HISS predicts that Co2AlSi (Fm-3m) has a total magnetic moment of 1.45 μB/formula unit.
r2SCAN gives Ta2Ga3Al3 (P-4m2) a net moment of 0.00 μB/formula unit.
r²SCAN+rVV10 gives Na2TeI6 (P-31c) a magnetic moment per formula unit of 0.00 μB.
r2SCAN gives D019 Fe3Ga (P63/mmc) a total moment μ_tot of 7.4 μB per formula unit.
r²SCAN+rVV10 predicts that Sr8PtGa2 (C2/m) has a net moment of 0.9 μB/formula unit.
PBEsol+SOC predicts that CoSb2O6 (P-31m) (remark: other calculations of this phase find no net moment) has a total magnetic moment of 3.00 μB/formula unit.
PBE predicts that YMn6Co6 (C2/m) has a net moment m per formula unit of 0.00 Bohr magnetons.
r2SCAN predicts that Mn2Pt3Zn (P-3m1) (remark: not the ground state) has a magnetic moment of 9.25 μB per formula unit.
r²SCAN+rVV10 predicts that Cd2In2Se5 (R3m) has a total magnetic moment per formula unit of 0.00 μB.
r2SCAN predicts that Ti2Sn3Si (Pmma) has a total spin moment per formula unit of 0.00 μB.
r²SCAN+rVV10 gives Cs2SnTe3 (Cmce) a total spin moment of 0.00 μB per formula unit.
r2SCAN gives CoPt5As (P4/mmm) a magnetic moment of 0.00 μB/formula unit.
HSE06 gives MnSnN2 (I-42d) (remark: not the ground state) a magnetic moment per formula unit of 5.0 μB.
LDA gives CuCo2Sn (P4/mmm) (remark: another spin order may be lower) a magnetic moment of 1.03 μB/formula unit.
r²SCAN+rVV10 gives Ba4RhCu2Zn (P-6m2) a total spin moment per formula unit of 0.00 μB.
r²SCANh predicts that FeAsF6 (R-3) (remark: not the ground state) has a net moment m per formula unit of 5.00 Bohr magnetons.
r²SCAN+rVV10 gives In4Sn (I4/m) a total spin moment of 0.00 μB/formula unit.
r²SCAN+U gives Na2Cu(SO4)2 (C2/m) a total spin moment of 0.00 μB/formula unit.
HSE06 predicts that Na7Sr8Mn8PdH48 (P1) (remark: the magnetic order is undecided) has a total spin moment per formula unit of 5.00 μB.
MS-B86bl gives W4Fe5Ge (P4/mmm) (remark: another spin order may be lower) a net moment per formula unit of 7.97 μB.
HSE06 predicts that Ti4CrCN4 (I4mm) (remark: another spin order may be lower) has a net moment m per formula unit of 2.60 Bohr magnetons.
r2SCAN gives CsSrBi (Pnma) a magnetic moment of 0.00 μB/formula unit.
r²SCANh gives luzonite-type In3GaAs4 (P-43m) a total spin moment per formula unit of 0.00 μB.
r2SCAN predicts that Ti3Co4Be7Si (R-3m) has a total spin moment of 1.92 μB per formula unit.